Computed values

BaGa2(P2O7)2 [P-1] / r2SCAN / elastic stiffness C24 4.8 GPa / elastic stiffness C25 1.0 GPa / elastic stiffness C26 -15.8 GPa / elastic stiffness C34 2.3 GPa / elastic stiffness C35 0.1 GPa / elastic stiffness C36 -8.6 GPa
RbTlCdCl6 [P312] / r2SCAN+rVV10 / in-plane (ab) electron effective mass 1.2 m_0 / electron m* (∥ c) 1.1 m_0
CH7In3O [No. 2] / DD-r2SCANH / calculated Eg 3.0 eV
PbTi2O6 [C2/m] / r2SCAN + SOC (remark: The undoped crystal's own electrons and holes change the coefficient by 10 μV/K or more up to 10¹⁸ per cm³ at 900 K, and the second set's often at heavier doping and lower temperature too. Those values hang on the gap, and on giving electrons and holes the same relaxation time. r2SCAN usually makes a gap too narrow. HSE06 gives these bands a gap of 2.24 eV) / intrinsic conductivity per unit relaxation time (σ/τ) along the best-conducting principal axis at T = 900 K 0.0040 ×10¹⁸ per Ω m s / undoped conductivity-to-relaxation-time ratio in the second most conductive principal direction at 900 K 0.0019 ×10¹⁸ per Ω m s / smallest eigenvalue of the σ/τ tensor at zero doping and 900 K 0.0012 ×10¹⁸ per Ω m s
TiTa3 [C2/m] / r2SCAN / ΔE vs. competing phases 46 meV/atom / density of states at the Fermi level 1.26 per eV per atom
CdHgSeTe [R3m], +3% biaxial strain in the (0001) plane, other dimensions held / r2SCAN / lowest optical phonon frequency at Γ (imaginary shown as negative) 20.22 1/cm
β-Ga2O3, beryllium-hafnium pair (Be_Ga–Hf_Ga) / HSE06 (remark: shallow levels aren't counted) / highest thermodynamically stable charge state 1 e / q_min (most negative stable charge) 0 e
Mg15Sb [P-6m2] / r2SCAN / reflectance at 450 nm 86 % / reflectance at 550 nm 86 % / reflectance at 633 nm 85 % / reflectance at 650 nm 85 %
4H-ZnS, zinc vacancy defect (Vac_Zn), 2b site at fractional coordinates 1/3, 2/3, 0.25, optimal growth conditions for forming this defect / r2SCAN with HSE06 band edges (remark: further charges may be stable) / formation energy (EF = Eg/2) 1.10 eV
Cl6 Cs1 Mg1 V1 [No. 5] / r2SCAN+U+rVV10 / electron band mass 11.00 m_0
O6 Sb1 Sm1 Sr2 [No. 14], calculated at 600 K / r2SCAN / force from third-order IFCs as % of that from second-order IFCs at classical thermal displacements 20 / percent 4-phonon contribution to τ⁻¹ of heat-carrying phonons 17 / percent of lattice heat conduction due to interband phonon tunneling 33
Ag1 Ca2 Fe1 O6 [No. 148], lattice parameters set to Sr2FeAgO6 values / PBEsol / lowest optical phonon frequency at Γ (imaginary shown as negative) 62.72 1/cm
Ni1 Pt2 [No. 164] / r2SCAN / worst-axis ρ0λ 38.3 ×10⁻¹⁶ Ω m²
ErBi contact on AlN(000-1) / r2SCAN with HSE06 band edges (remark: this method failed its lab check; 4f levels left out) / Schottky barrier Φn 2.89 eV / Schottky barrier Φp 2.72 eV
Ga2 Mg1 Sc2 [No. 127] / r2SCAN / lowest antisite pair formation energy 0.90 eV
Rh5 Ta1 Ti6 [No. 71] / r2SCAN / worst-axis ρ0λ 21.7 ×10⁻¹⁶ Ω m²